First-principles data

| formula | theory | valence-band edge of CdTe0.25S0.75 above that of In0.375Al0.3125Ga0.3125As [eV] | calculated E_g(CdTe0.25S0.75) [eV] | calculated E_g(In0.375Al0.3125Ga0.3125As) [eV] |
|---|---|---|---|---|
| interface of CdTe0.25S0.75 with In0.375Al0.3125Ga0.3125As on a (110) InP substrate | HSE06 + SOC | -0.557 | 1.38 | 1.08 |